Formula, Space group, Case, Theory, Remark, Result
Na2RuBr6, R-3, on the lattice of Ag2RuBr6, revTPSS, -, electronic density of states near the Fermi level (within about 0.2 eV) 0.561 states/eV per atom; near-E_F spin polarization -99.87 %; highest spin moment of any atom 1.407 μB
W2Ta3Ni, Cm, on the lattice of W2Mo3Ni, r2SCAN, -, electronic density of states near the Fermi level (within about 0.2 eV) 0.791 states/eV per atom
La5Ag4Sn, P4/mmm, -, r2SCAN, -, electronic density of states near the Fermi level (within about 0.2 eV) 0.896 states/eV per atom
Sn5Ge4Si, Cm, -, r2SCAN, -, electronic density of states near the Fermi level (within about 0.2 eV) 0.011 states/eV per atom
Ta2ZrC3, Immm, -, SG4, -, electronic density of states near the Fermi level (within about 0.2 eV) 0.285 states/eV per atom
Rh2CoPtAl4, R-3m, "+2% biaxial strain in the (0001) plane, other dimensions held", r2SCAN, -, electronic density of states near the Fermi level (within about 0.2 eV) 0.223 states/eV per atom; near-E_F spin polarization 32.03 %; highest spin moment of any atom 1.408 μB
PtNb2S6, C2/m, +2.4% biaxial strain in the (001) plane, GFN1-xTB (tight binding), -, electronic density of states near the Fermi level (within about 0.2 eV) 0.238 states/eV per atom
RuPd4Zn5, P4/mmm, -, PBEsol, doubtful, electronic density of states near the Fermi level (within about 0.2 eV) 0.493 states/eV per atom
TiNbZn2, P4/mmm, -, PBEsol, -, electronic density of states near the Fermi level (within about 0.2 eV) 0.674 states/eV per atom; mean magnitude of the group velocity on the Fermi surface 3.826 10⁵ m/s; Hill-averaged shear modulus G_H 62.55 GPa; Young's modulus E in the Hill approximation 163.7 GPa; elastic stiffness constant C11 202.8 GPa; elastic stiffness constant C12 106.6 GPa
YCuGa, C2/m, -, PBEsol, -, electronic density of states near the Fermi level (within about 0.2 eV) 0.527 states/eV per atom; Hill-averaged shear modulus G_H 50.32 GPa; Young's modulus E in the Hill approximation 127.5 GPa; Poisson's ratio (Hill) 0.266; polycrystalline longitudinal elastic wave velocity v_l 4.849 km s⁻¹; isotropic aggregate V_S 2.736 km s⁻¹
YScAg4, C2/m, "+1.5% biaxial strain in the (010) plane, other dimensions held", optB86b-vdW, -, electronic density of states near the Fermi level (within about 0.2 eV) 0.440 states/eV per atom
YSc2Rh3, P4/mmm, -, HSE06, doubtful, electronic density of states near the Fermi level (within about 0.2 eV) 0.196 states/eV per atom
Sc2GeO2, I4/mmm, -, PBEsol, -, electronic density of states near the Fermi level (within about 0.2 eV) 0.281 states/eV per atom
FePdP, P4/nmm, -, r2SCAN, -, electronic density of states near the Fermi level (within about 0.2 eV) 0.574 states/eV per atom; highest spin moment of any atom 1.048 μB
WZrSiGe3, C2, -, PBEsol, -, electronic density of states near the Fermi level (within about 0.2 eV) 0.391 states/eV per atom
NbSiC2, P6_3mc, -, r2SCAN, -, electronic density of states near the Fermi level (within about 0.2 eV) 0.384 states/eV per atom